Task: estimate the r²SCAN+rVV10 result for PbVO3Cl [Pnma, no. 62] (at a temperature of 300 K).
Answer: κL 1.9 W/(m K), lattice thermal conductivity κ_pure of isotopically pure material 2.0 W/(m K), κ_lat (grain size 100 nm) 1.8 W/(m K), phononic thermal diffusivity 0.91 mm²/s, constant-volume heat capacity 2.13 MJ/(m³ K) and heat-capacity-weighted anharmonic phonon linewidth as a percentage of frequency 4.4